{"compound": "BiNbO4 (bismuth niobate)", "space_group": "I-4m2, #119", "method": "DFT-r2SCAN", "magnetic moment [μB/formula unit]": 0.00}
{"compound": "ThCr2Ge2", "space_group": "I4/mmm, #139", "method": "DFT-PBEsol", "net moment per formula unit [μB]": 0.00}
{"compound": "Ce3Ta2Si3", "space_group": "P63/mcm, #193", "method": "DFT-PBE", "total spin moment [μB per formula unit]": 0.94}
{"compound": "Ti5Os8Sn3", "space_group": "Pm-3m", "method": "r2SCAN+rVV10", "total spin moment [μB/formula unit]": 0.00}
{"compound": "BeTi2O5", "space_group": "Cmcm, #63", "method": "DFT-HSE06", "magnetic moment [μB/formula unit]": 0.00}
{"compound": "beta-AgVO3", "space_group": "Cm", "method": "DFT-r2SCAN", "magnetic moment [μB per formula unit]": 0.00}
{"compound": "Li2Ga2O(BO3)2", "space_group": "P21/m, #11", "method": "DFT-HSE06", "total spin moment [μB/formula unit]": 0.00}
{"compound": "Na11V4O16", "space_group": "Pm, #6", "method": "r2SCAN+U", "remark": "the magnetic order is undecided", "total magnetic moment [μB per formula unit]": 1.00}
{"compound": "BaCuCrF6", "space_group": "C2, #5", "method": "DFT-PBEsol", "remark": "another spin order may be lower", "total magnetization per formula unit [μB]": 3.00}
{"compound": "LiBaSrPt3", "space_group": "R3m", "method": "r2SCAN+rVV10", "net magnetic moment [μB/formula unit]": 0.00}
{"compound": "LiBa4YIr2O12", "space_group": "R-3m, #166", "method": "DFT-r2SCAN", "net magnetic moment [μB per formula unit]": 0.00}
{"compound": "ZnCN2 (zinc cyanamide)", "space_group": "I-42d, #122", "method": "r2SCAN+D4", "net moment [μB/formula unit]": 0.00}
{"compound": "AcCuF6", "space_group": "R-3m, #166", "method": "mBJ", "remark": "not the ground state", "magnetic moment [μB per formula unit]": 2.0}
{"compound": "Tl5CrCl8", "space_group": "Cmmm, #65", "method": "r2SCAN+U+rVV10", "total spin moment per formula unit [μB]": 0.00}
{"compound": "Na5LiO3", "space_group": "Cm, #8", "method": "DFT-PBE", "magnetic moment per formula unit [μB]": 0.00}
{"compound": "FeIn2Se3S", "space_group": "P41, #76", "method": "r2SCAN+rVV10", "net magnetic moment [μB per formula unit]": 0.00}
{"compound": "dolerophanite (copper oxysulfate)", "method": "rVV10", "remark": "in its own antiferromagnetic order", "total magnetic moment [μB per formula unit]": 0.00}
{"compound": "Ti4In2BC", "space_group": "P-3m1, #164", "method": "DFT-r2SCAN", "magnetic moment [μB per formula unit]": 0.00}
{"compound": "EuCdGeSe4", "space_group": "Ama2, #40", "method": "r2SCANh", "remark": "in its own antiferromagnetic order", "magnetic moment per formula unit [μB]": 0.00}
{"compound": "CaMg7Ni2O10", "space_group": "C2/m, #12", "method": "r2SCAN+U+rVV10", "magnetic moment per formula unit [μB]": 0.00}
{"compound": "CrP4", "space_group": "C2/c", "method": "SCAN", "magnetic moment [μB/formula unit]": 2.0}
{"compound": "Co3Pd", "space_group": "Pmmm, #47", "method": "DFT-PBEsol", "remark": "another spin order may be lower", "total magnetic moment [μB/formula unit]": 5.54}
{"compound": "MnGa", "space_group": "P213, #198", "method": "DFT-PBEsol", "remark": "another spin order may be lower", "total spin moment [μB per formula unit]": 2.01}
{"compound": "Gd4MnFe3Si4", "space_group": "I-42m, #121", "method": "DFT-PBEsol", "remark": "another spin order may be lower", "magnetic moment per formula unit [μB]": 30.52}
{"compound": "TlInSe2 (thallium indium diselenide)", "space_group": "R-3m, #166", "method": "r2SCAN+rVV10", "total magnetization per formula unit [μB]": 0.00}
{"compound": "Ni3SnO5", "space_group": "Cm, #8", "method": "r2SCAN+U+rVV10", "total magnetic moment [μB/formula unit]": 0.00}
{"compound": "Sr2FeBiO6", "space_group": "P4/mmm, #123", "method": "DFT-r2SCAN", "remark": "another spin order may be lower", "total magnetization per formula unit [μB]": 4.55}
{"compound": "DyRu2P2", "space_group": "I4/mmm, #139", "method": "DFT-PBEsol", "remark": "other calculations of this phase find no net moment", "net magnetic moment [μB/formula unit]": 4.70}
{"compound": "Nb6Sn5", "space_group": "Immm, #71", "method": "DFT-r2SCAN", "magnetic moment [μB/formula unit]": 0.00}
{"compound": "RhCo", "space_group": "Pm-3m, #221", "method": "DFT-r2SCAN", "total spin moment [μB per formula unit]": 3.30}
{"compound": "UO2(SeO4) (uranyl selenate)", "space_group": "P-1, #2", "method": "r2SCAN+D4", "magnetic moment [μB per formula unit]": 0.00}
{"compound": "VPd3", "space_group": "R-3m, #166", "method": "DFT-HSE06", "remark": "another spin order may be lower", "net moment per formula unit [μB]": 1.88}